{"compound": "La2Zn2Ga", "space_group": "C2/m", "method": "r2SCAN", "⟨V_Bader⟩(La) [Å^3]": 26.0, "⟨V_Bader⟩(Zn) [Å^3]": 23.3, "⟨V_Bader⟩(Ga) [Å^3]": 23.8}
{"compound": "calcite-type ScBO₃", "system": "interstitial oxygen, in the growth that favours it most", "method": "r²SCAN with HSE06 band edges", "energy of defect formation with the Fermi level at the gap centre [eV]": 2.41}
{"compound": "C15H17NO5S2", "space_group": "P21", "method": "r²SCAN+rVV10", "me* [m_0]": 12.00}
{"compound": "Ti₂NiCu₃", "space_group": "Fddd", "method": "r2SCAN", "interband imaginary permittivity ε″ at 3 eV": 14, "interband imaginary permittivity ε″ at 5 eV": 9.6}
{"compound": "Nb₅Te₄(110) (I4/m) deposited on LaN(100) (Fm3̄m)", "method": "r²SCAN+rVV10", "remark": "this method failed a lab check: work of separation", "W_sep [J/m2]": 0.93}
{"compound": "BaSr₆Ca", "space_group": "C2/m", "method": "r2SCAN", "atomization energy per atom [eV atom⁻¹]": 1.84, "theoretical density [g/cm^3]": 2.61}
{"compound": "SrCoN", "space_group": "I4/mmm", "method": "HSE06", "calculated direct gap Eg^dir [eV]": 0.73}
{"compound": "AgCuIn", "space_group": "I4mm", "system": "-1.5% biaxial strain in the (100) plane", "method": "PET-MAD-S 1.6 (machine-learned potential)", "lowest q = 0 optical phonon frequency ν_opt (minus sign if imaginary) [1/cm]": 109.4}
{"compound": "SrRhGeSi₂", "space_group": "I4mm", "method": "PBEsol", "heat of formation [eV atom⁻¹]": -0.67}
{"compound": "amorphous HfO2", "system": "interstitial Ti, mean over sites", "method": "HSE06", "remark": "this method missed its lab check; a learned potential made the glass", "vertical (Franck–Condon) +2 → +3 transition level above the VBM [eV]": 2.68, "vertical charge transition level below the CBM, charge +2 to +3 [eV]": 2.97, "vertical (Franck–Condon) +1 → +2 transition level above the VBM [eV]": 3.49, "vertical charge transition level below the CBM, charge +1 to +2 [eV]": 2.18}
{"compound": "PbB₂HfSe₆", "space_group": "R3̄", "method": "LDA", "heat of formation [eV atom⁻¹]": -0.38}
{"compound": "Al₂(CN₂)₃", "space_group": "R3̄c", "method": "r2SCAN", "rms vibrational amplitude of aluminum along a single axis at T = 298 K [angstrom]": 0.071, "rms vibrational amplitude of carbon along a single axis at T = 298 K [angstrom]": 0.076, "rms vibrational amplitude of nitrogen along a single axis at T = 298 K [angstrom]": 0.084}
{"compound": "Mg₄Au₃Bi", "space_group": "R3̄m", "system": "platinum atom occupying a gold lattice site (8-fold site), 8.33% Pt", "method": "OFR2", "density of states N(E) averaged over approximately EF ± 0.4 eV [states/eV per atom]": 0.285}
{"compound": "PbTe", "space_group": "P6₃/mmc", "method": "PET-OMAD-S (machine-learned potential)", "lowest q = 0 optical phonon frequency ν_opt (minus sign if imaginary) [1/cm]": 40.12}
{"compound": "AlCl₃", "space_group": "R3̄c", "method": "HSE06", "calculated electronic band gap [eV]": 4.69}
{"compound": "Zr2Ti2GeSi", "space_group": "P4mm", "system": "+1% biaxial strain in the (001) plane", "method": "PBEsol", "V/N [Å³ per atom]": 17.6}
{"compound": "Ni₄AuSn₃", "space_group": "P4/mmm", "method": "PBEsol", "heat of formation [eV atom⁻¹]": -0.10}
{"compound": "Ti₆VBi", "space_group": "Amm2", "method": "r2SCAN", "mean Bader charge on titanium atoms [e]": 0.41, "mean Bader charge on vanadium atoms [e]": -0.85, "mean Bader charge on bismuth atoms [e]": -1.60}
{"compound": "CsCl-type LaAg", "space_group": "Pm-3m", "method": "PBE+D3", "heat of formation [eV atom⁻¹]": -0.22}
{"compound": "VFeCoGa", "space_group": "F4̄3m", "method": "r²SCAN+DMFT at 600 K with a fixed double counting", "DMFT magnetic-ion character of the band-edge states (lesser of the two edge values, 0 if there is no gap or a broad band defines it) [%]": 0.00, "mean persistent Fe moment (DMFT) [μ_B]": 0.62}
{"compound": "wittichenite-type Cu₃SbS₃", "method": "HSE06", "calculated direct gap Eg^dir [eV]": 2.10, "calculated band-gap energy (incl. SOC) [eV]": 1.83, "lab value": "Cu3SbS3 (I-43m): band gap = 1.0 eV (approximate); Cu3SbS3 (phase not stated): band gap = 1.83 eV (approximate value)"}
{"compound": "Ba₂Pd₃ZnGa₄", "space_group": "P4̄m2", "method": "r2SCAN", "remark": "metallic, and in good metals electrons carry most of the heat", "ratio of bulk to shear moduli (K/G)": 5.49, "longitudinal wave speed cL [km/s]": 3.44, "transverse sound velocity [km/s]": 1.32, "mean sound velocity vm [km/s]": 1.49, "Debye temperature [K]": 160, "κph,min [W/(m K)]": 0.44}
{"compound": "Tl₂AgYBr₆", "space_group": "P2₁/c", "method": "r²SCAN+rVV10", "convex hull distance ΔE_hull [meV per atom]": 21, "atomization energy per atom [eV atom⁻¹]": 3.45, "theoretical density [g/cm^3]": 5.74, "heat of formation with spin-orbit effects included [eV atom⁻¹]": -1.296}
{"compound": "C₁₈H₂₀O₄", "space_group": "P1̄", "method": "r²SCAN+rVV10 shifted to the HSE06 gap", "photon energy at which the direct absorption coefficient reaches 1 μm⁻¹ [eV]": 4.90, "calculated absorption onset relative to the band gap [eV]": 0.08, "photon energy at which the direct absorption coefficient reaches 10 μm⁻¹ [eV]": 5.13, "direct contribution to the absorption coefficient at 589 nm [per μm]": 0.00, "limiting efficiency of a 0.5-micrometre-thick solar cell based on the direct absorption spectrum [%]": 0.0}